Compound; Symmetry; System; Theory; Remark; Result; measured
K5BaH7; Cmcm; -; HSE; -; "calculated minimum direct band gap 3.94 eV; calculated energy gap including spin-orbit interaction 3.91 eV"; -
C2H8I2N4S2; C2/c; -; r2SCAN+rVV10; -; "calculated minimum direct band gap 2.53 eV; calculated energy gap including spin-orbit interaction 2.39 eV"; -
BaSr4O5; C2/m; -; HSE; -; calculated minimum direct band gap 4.43 eV; -
NaTlHgF6; P42nm; -; r²SCAN; -; "calculated minimum direct band gap 2.48 eV; calculated energy gap including spin-orbit interaction 2.10 eV"; -
Cs3Mg2PaS6; C2/m; -; HSE; -; "calculated minimum direct band gap 3.35 eV; calculated energy gap including spin-orbit interaction 3.24 eV; calculated lowest direct bandgap including spin-orbit interaction 3.24 eV"; -
Zn4TeSe3; P-43m; -; HSE; -; "calculated minimum direct band gap 2.13 eV; calculated energy gap including spin-orbit interaction 1.93 eV; calculated lowest direct bandgap including spin-orbit interaction 1.93 eV"; -
BeTe; F-43m; -; HSE06+D3; -; "calculated minimum direct band gap 4.42 eV; calculated energy gap including spin-orbit interaction 2.21 eV; calculated density 5.33 g cm⁻³; decomposition energy (negative if stable) -451 meV/atom"; smallest direct gap = 4.1 eV (zinc blende, 300 K, optical reflection), band gap = 2.8 eV (zinc blende, 300 K, indirect, optical reflection), density = 5.09 g/cm³ (zincblende, calculated (X-ray) density)
Ag2ZnSiO4; Pc; spin-restricted; r²SCAN; -; calculated minimum direct band gap 1.14 eV; -
CuV3O8; P-1; -; HSE; -; calculated minimum direct band gap 2.59 eV; -
tetragonal calcium tungstate; -; -; r2SCAN+D4; -; calculated minimum direct band gap 4.60 eV; -
YCoB5O10; P21/c; -; r2SCAN+U; -; calculated minimum direct band gap 3.93 eV; -
4H-tin diselenide; P63mc; -; r2SCAN+rVV10; -; "calculated minimum direct band gap 1.00 eV; calculated energy gap including spin-orbit interaction 0.67 eV"; "SnSe2 (CdI2 type (C6), P-3m1): band gap = 1.0 eV (indirect); SnSe2 (CdI2 type, P-3m1): smallest direct gap = 1.97 eV (single crystal, 77 K, allowed direct transitions, optical absorption edge)"
TbBiBr6; C2; -; HSE; 4f levels left out; calculated minimum direct band gap 4.44 eV; -
C10H8CdN2O2S2; P21/c; -; HSE; -; "calculated minimum direct band gap 3.35 eV; calculated energy gap including spin-orbit interaction 3.03 eV"; -
Ag7VF12; R-3; -; HSE; -; calculated minimum direct band gap 0.92 eV; -
RbMnSn2I8; P-1; -; r2SCAN+U+rVV10; -; "calculated minimum direct band gap 0.25 eV; calculated energy gap including spin-orbit interaction 0.21 eV"; -
NaBaRhH6; F-43m; -; r²SCAN; -; calculated minimum direct band gap 3.39 eV; -
CrVO4-type iron vanadate; -; -; GW (G0W0 from r2SCAN); -; "calculated minimum direct band gap 3.02 eV; calculated energy gap including spin-orbit interaction 2.98 eV; quasiparticle renormalization factor Z at the VBM 0.70; QP renormalization factor Z_CBM 0.64"; "FeVO4 (P-1): optical gap = 2.1 eV; FeVO4 (phase I, P-1): band gap = 2.1 eV"
C12H14N2O3S; P-1; -; HSE; -; "calculated minimum direct band gap 4.20 eV; calculated energy gap including spin-orbit interaction 4.20 eV"; -
nickel aluminate; Cm; -; r2SCAN+U; -; calculated minimum direct band gap 3.04 eV; -
K5VO4F2; Amm2; -; r²SCAN; -; calculated minimum direct band gap 4.56 eV; -
Hf2ZrGeO8; I-42m; -; HSE; -; calculated minimum direct band gap 6.08 eV; -
BiInO4; P2/c; -; HSE; -; "calculated minimum direct band gap 1.28 eV; calculated density 8.30 g cm⁻³; decomposition energy (negative if stable) 59 meV/atom"; -
AlCrTaO6; P42nm; -; HSE; -; "calculated minimum direct band gap 1.71 eV; calculated energy gap including spin-orbit interaction 1.69 eV"; -
K3AgSe4; Immm; -; HSE; -; "calculated minimum direct band gap 1.35 eV; calculated energy gap including spin-orbit interaction 0.09 eV; calculated lowest direct bandgap including spin-orbit interaction 1.34 eV"; -
Li7NbO6; R3; -; HSE; -; "calculated minimum direct band gap 5.70 eV; calculated energy gap including spin-orbit interaction 5.47 eV; calculated density 3.10 g cm⁻³; decomposition energy (negative if stable) 37 meV/atom"; -
Rb2Te2; P-62m; -; HSE; -; "calculated minimum direct band gap 1.75 eV; calculated energy gap including spin-orbit interaction 0.95 eV; calculated lowest direct bandgap including spin-orbit interaction 1.55 eV"; -
C17H14O; P-1; -; HSE; -; "calculated minimum direct band gap 2.70 eV; calculated energy gap including spin-orbit interaction 2.68 eV"; -
CrSiO3; Pnma; -; r2SCAN+U; -; calculated minimum direct band gap 3.10 eV; -
alpha-manganese molybdate; -; -; HSEsol; -; calculated minimum direct band gap 3.54 eV; -
C13H19N3S2; P-1; -; HSE; -; "calculated minimum direct band gap 2.72 eV; calculated energy gap including spin-orbit interaction 2.65 eV"; -
TlNiAlF6; P312; -; HSE; -; "calculated minimum direct band gap 6.01 eV; calculated energy gap including spin-orbit interaction 5.77 eV"; -